Simulation summary

Formula	Symmetry	Method	Formation energy [eV per atom]
FePt3Zn	C2/c	r2SCAN meta-GGA	-0.39
TaIr	P4/nmm	PET-OMat-S (machine-learned potential)	-0.38
HfCoBC	P4/nmm	r2SCAN meta-GGA	-0.63
Co₄InGe₆	I4̄2m	r2SCAN meta-GGA	-0.02